We ran r2SCAN-L on SrPt4In (space group F-43m) and found that its density of states within about 0.2 eV of the Fermi level is 0.347 states/eV per atom.
When BaGe2 (space group P-3m1) is calculated with GAM, the density of states within about 0.2 eV of the Fermi level is 0.141 states/eV per atom.
When a (11-20)-oriented GaPdO₂ surface (space group R-3m, #166) (8.8 Å thick film) is calculated with r2SCAN, the density of states within about 0.2 eV of the Fermi level is 0.263 states/eV per atom.
We ran HSE06 on SnZnMg₆ (space group Amm2, #38) (remark: doubtful: the k-mesh, or the interpolation on it, may be too coarse) and found that its density of states within about 0.2 eV of the Fermi level is 0.312 states/eV per atom.
When TaWIr6 (space group P4/mmm) is calculated with HSE06, the density of states within about 0.2 eV of the Fermi level is 0.317 states/eV per atom.
When BiNb₂S₆ (space group C2/m, #12) (-1.5% isotropic strain within the (001) plane) is calculated with HSE06, the density of states within about 0.2 eV of the Fermi level is 0.103 states/eV per atom.
When Au₂V (space group P6/mmm, #191) is calculated with OFR2 (remark: not the ground state; doubtful), the density of states within about 0.2 eV of the Fermi level is 0.634 states/eV per atom and the mean Fermi velocity is 3.299 10⁵ m/s.
When Al₃Ru₄Ti (space group I4/mmm, #139) is calculated with PBEsol, the density of states within about 0.2 eV of the Fermi level is 0.748 states/eV per atom, the shear modulus (Hill average) is 110.0 GPa, the Young's modulus (Hill average) is 283.5 GPa, the elastic constant C11 is 385.0 GPa, the elastic constant C12 is 129.2 GPa and the elastic constant C13 is 156.4 GPa.